PBEsol predicts that the (11-20) surface of TiWN in P3m1 (4.5 Å film) has an electronic density of states near the Fermi level (within about 0.2 eV) of 0.662 states/eV per atom.
PBE gives CaAuAs in P63/mmc a formation energy from the elements of -0.9 eV atom⁻¹.
HSE06 gives AgInGeSe4 in I-4 a theoretical Eg of 2.0 eV. In the lab, AgInGeSe4 (tetragonal) shows a band gap of 1.58 eV.
GW (G₀W₀@PBE) gives tetragonal perovskite barium titanium oxide a theoretical Eg of 3.3 eV. As measured, BaTiO3 (P4mm) has a band gap of 3.3 eV (tetragonal).
revPBE gives the (001) facet of cubic tin monotelluride (15.7 Å thick) (remark: doubtful: it includes the strain energy of another functional's geometry) a surface energy σ of 0.1 J m⁻².
mBJ+SOC predicts that gallium monoarsenide (under +0.75% shear between [110] and [001]) has an effective mass of electrons of 0.08 m_e. In experiments on unstrained GaAs (F-43m), the electron mass is 0.067 m_e (bulk).
PBE gives K3BAs2 in C2/c a theoretical density of 2.41 g/cm3, an energy above the convex hull of competing phases of 8 meV/atom and a cohesive energy Ec of 2.82 eV atom⁻¹. When K3BAs2 (C2/c) is measured, the density is 2.464 g/cm³ (monoclinic, calculated from X-ray cell).
PBE predicts that rhombohedral elemental antimony in R-3m (+2% equibiaxial strain in (0001), other strain components zero) (remark: doubtful) has an electronic density of states near the Fermi level (within about 0.2 eV) of 0.053 states/eV per atom.
r2SCAN+rVV10 gives Th2VN3 in Immm a volume of 15 Å³ per atom.
r2SCAN gives Fe4CoNiIr2 in R-3m a theoretical density of 11.87 g/cm3, an energy above the convex hull of competing phases of 66 meV/atom, a cohesive energy Ec of 5.41 eV atom⁻¹ and a total DOS at the Fermi energy of 1.06 per eV per atom.
r2SCAN predicts that BaAgSF in P4/nmm has a theoretical density of 5.83 g/cm3, an energy above the convex hull of competing phases of -36 meV/atom and a cohesive energy Ec of 4.46 eV atom⁻¹.
PBEsol predicts that rutile-type ruthenium oxide (+1% (001) biaxial strain) has a ρλ figure of merit for c-axis transport of 11.04 10⁻¹⁶ Ω m², a strain energy per atom of 2.722 meV/atom and a mean in-plane stress (negative in compression) of 4.067 GPa.
r2SCAN predicts that ordered Si0.5Ge0.25Sn0.25 in Pmm2 (+2.25% (001) biaxial strain) has a lowest zone-center optical phonon frequency (negative if imaginary) of 89.17 1/cm.
PBE predicts that the (100) facet of RuCoNiCu in I-4m2 (3.6 Å thick) has a surface electron affinity (EA) of 4.7 eV.
r2SCAN+rVV10 gives RbAgS in Cmcm a theoretical density of 4.38 g/cm3, an energy above the convex hull of competing phases of -10 meV/atom and a cohesive energy Ec of 3.14 eV atom⁻¹.
r2SCAN predicts that Ni3GaSnS2 in R-3m has a theoretical Eg of 0.0 eV.
r2SCAN gives KPN2 in I-42d a theoretical density of 3.29 g/cm3, an energy above the convex hull of competing phases of -56 meV/atom and a cohesive energy Ec of 4.16 eV atom⁻¹.
rev-vdW-DF2 predicts that TlPb3Se3F in P3m1 has a theoretical density of 8.13 g/cm3.
Stillinger-Weber (force field) predicts that Hg2ZnTe3 in I-4m2 has a volume of 32 Å³ per atom.
PBEsol+DMFT at 600 K, paramagnetic predicts that MnP-type iron monosulfide (double counting: following, kelvin: 600) has a DMFT band gap in the paramagnetic phase of 0.7 eV, a largest long-time local moment (z component, paramagnetic DMFT) of 3.7 μB and a max. local √⟨m_z²⟩ (DMFT) of 3.71 μB. As measured, FeS (phase not stated) has a band gap of 0.1 eV.
r2SCAN gives BaCa2TiO5 in Immm a formation energy from the elements of -3.3 eV atom⁻¹.
r2SCAN+rVV10 gives the (100) surface of KAcRh4As4 in Cmmm a surface energy σ of 0.8 J m⁻².
PBE+D3(BJ) predicts that a 2D sheet of HfVS4 in P2/m (4 monolayers) has an energy of cleavage of 0.5 J m⁻².
LAK gives W3VGeSi7 in Cm (remark: doubtful: it includes the strain energy of another functional's geometry) a formation energy from the elements of -0.2 eV atom⁻¹.